Computed values

r2SCAN+rVV10 predicts that Ti₂Te₃ (space group R3̄c) has a closest Ti–Te contact distance of 2.79 Å.
r2SCAN+rVV10 predicts that AlPS₄ (space group P4̄2c) has a closest P–S contact distance of 2.06 Å and a closest Al–S contact distance of 2.26 Å.
r2SCAN predicts that BaInGa3 (space group I4mm) has a smallest gallium–gallium separation d_min of 2.68 Å, a closest In–Ga contact distance of 2.75 Å and a closest Ba–Ga contact distance of 3.55 Å.
r2SCAN predicts that K3Sr(PO4)2 (space group C2/m) has a closest P–O contact distance of 1.54 Å, a closest Sr–O contact distance of 2.43 Å and a closest K–O contact distance of 2.58 Å.
r2SCAN gives SnAuGd (space group P6₃mc) a closest Au–Sn contact distance of 2.82 Å and a closest Gd–Au contact distance of 3.02 Å.
r2SCAN gives TaNbSi (space group Fmmm) a smallest silicon–silicon separation d_min of 2.54 Å, a closest Nb–Si contact distance of 2.64 Å and a closest Ta–Si contact distance of 2.64 Å.
r2SCAN+U predicts that Mn₂Ra₃O₈ (space group R3̄m) has a closest Mn–O contact distance of 1.67 Å and a closest Ra–O contact distance of 2.72 Å.
r2SCAN+rVV10 gives AcIn₂RbCl₆ (space group R3) a closest Ac–Cl contact distance of 2.88 Å, a closest In–Cl contact distance of 2.92 Å and a closest Rb–Cl contact distance of 3.18 Å.
r2SCAN predicts that PtPdRhTi (space group Pmmm) has a closest Pd–Pt contact distance of 2.72 Å and a closest Ti–Rh contact distance of 2.72 Å.
r2SCAN gives Cu15Al4Sn (space group P4/mmm) a closest Cu–Al contact distance of 2.56 Å, a smallest copper–copper separation d_min of 2.56 Å and a closest Cu–Sn contact distance of 2.63 Å.
r2SCAN gives Sn₄ZnCu₃Ca₂ (space group P4̄m2) a closest Cu–Sn contact distance of 2.53 Å, a closest Zn–Sn contact distance of 2.67 Å and a closest Ca–Sn contact distance of 3.32 Å.
r2SCAN predicts that RuCrVTa (space group F4̄3m) has a closest Ta–Cr contact distance of 2.63 Å and a closest V–Ru contact distance of 2.63 Å.
r2SCAN+U predicts that TiPO₄ (space group C2/c) has a closest P–O contact distance of 1.51 Å and a closest Ti–O contact distance of 1.94 Å.
r2SCAN gives MgCuF₅ (space group Immm) a closest Cu–F contact distance of 1.82 Å and a closest Mg–F contact distance of 1.89 Å.
r2SCAN gives ordered Ba₂.₅Sr₀.₅Zn₂ (space group P4/mmm) a closest Ba–Zn contact distance of 3.47 Å and a smallest strontium–strontium separation d_min of 4.11 Å.
r2SCAN+rVV10 predicts that SnY₄TeSe₂ (space group P2/m) has a closest Y–Se contact distance of 2.89 Å, a closest Y–Sn contact distance of 2.99 Å and a closest Y–Te contact distance of 3.07 Å.
r2SCAN+rVV10 predicts that Ba2RhCu (space group R3m) has a closest Rh–Cu contact distance of 2.52 Å, a closest Ba–Rh contact distance of 3.23 Å and a closest Ba–Cu contact distance of 3.24 Å.
r2SCAN predicts that Zn₅Rh₆W (space group Cmmm) has a closest Rh–Zn contact distance of 2.57 Å and a closest W–Rh contact distance of 2.57 Å.
r2SCAN gives Ti₂ZrSc₃N₆ (space group C2/m) a closest Ti–N contact distance of 2.16 Å, a closest Sc–N contact distance of 2.20 Å and a closest Zr–N contact distance of 2.22 Å.
r2SCAN predicts that Ni2PtSi (space group Fmmm) has a closest Ni–Si contact distance of 2.31 Å and a closest Pt–Si contact distance of 2.45 Å.
r2SCAN predicts that AuNi₆Y₁₂ (space group Im3̄) has a smallest nickel–nickel separation d_min of 2.36 Å, a closest Y–Ni contact distance of 2.66 Å and a closest Y–Au contact distance of 3.41 Å.
r2SCAN gives RuNi₄Nb (space group F4̄3m) a smallest nickel–nickel separation d_min of 2.32 Å, a closest Nb–Ni contact distance of 2.74 Å and a closest Ni–Ru contact distance of 2.74 Å.
r2SCAN predicts that Pd₃IrSr₂Sb₄ (space group P4̄m2) has a closest Pd–Sb contact distance of 2.64 Å, a closest Ir–Sb contact distance of 2.67 Å and a closest Sr–Ir contact distance of 3.50 Å.
r2SCAN gives ZnK₂GeO₄ (space group Pca2₁) a closest Ge–O contact distance of 1.76 Å, a closest Zn–O contact distance of 1.94 Å and a closest K–O contact distance of 2.61 Å.
r2SCAN predicts that CrB-type GaLa has a smallest gallium–gallium separation d_min of 2.63 Å and a closest La–Ga contact distance of 3.24 Å.
r2SCAN gives NiCo₆La₁₂ (space group Im3̄) a smallest cobalt–cobalt separation d_min of 2.28 Å, a closest La–Co contact distance of 2.79 Å and a closest La–Ni contact distance of 3.60 Å.
r2SCAN gives Ir₃LaBa₄O₁₂ (space group C2/m) a closest Ir–O contact distance of 1.92 Å, a closest La–O contact distance of 2.32 Å and a closest Ba–O contact distance of 2.72 Å.
r2SCAN+U predicts that colquiriite-type NiCaLiF₆ has a closest Ni–F contact distance of 1.90 Å, a closest Li–F contact distance of 2.00 Å and a closest Ca–F contact distance of 2.27 Å.
r2SCAN+U predicts that Cr₂CeCsO₈ (space group C2/m) has a closest Cr–O contact distance of 1.60 Å, a closest Ce–O contact distance of 2.37 Å and a closest Cs–O contact distance of 3.13 Å.
r2SCAN+rVV10 predicts that C₁₆H₁₀N₄O₅ (space group C2/c) has a closest H–O contact distance of 1.01 Å, a closest H–N contact distance of 1.02 Å, a closest C–H contact distance of 1.08 Å, a closest C–O contact distance of 1.25 Å, a closest C–N contact distance of 1.30 Å and a smallest carbon–carbon separation d_min of 1.38 Å.
r2SCAN gives AlGeP (space group P3m1) a closest Al–P contact distance of 2.36 Å, a closest Ge–P contact distance of 2.37 Å and a smallest germanium–germanium separation d_min of 2.42 Å.
r2SCAN+rVV10 gives C₁₀H₁₂I₂N₂ (space group P1̄) a closest H–N contact distance of 1.03 Å, a closest C–H contact distance of 1.08 Å, a smallest carbon–carbon separation d_min of 1.37 Å and a closest H–I contact distance of 2.49 Å.